Calculated properties

Within SCAN+rVV10, Al$_{3}$Mn$_{4}$Si (P4/mmm) (remark: another spin order may be lower) is found to have a total spin moment of 8.02 μB/formula unit.
NpMgNa$_{2}$S$_{4}$ (P2/m) was studied in DFT-r2SCAN, where its total spin moment equals 0.00 μB/formula unit.
Within DFT-r2SCAN, NiSnB$_{2}$O$_{6}$ (R-3) (remark: the magnetic order is undecided) is found to have a total spin moment of 0.00 μB/formula unit.
Within DFT-r2SCAN, Cr$_{2}$Cu$_{5}$O$_{10}$ (P-1) (remark: the magnetic order is undecided) is found to have a total spin moment of 3.00 μB/formula unit.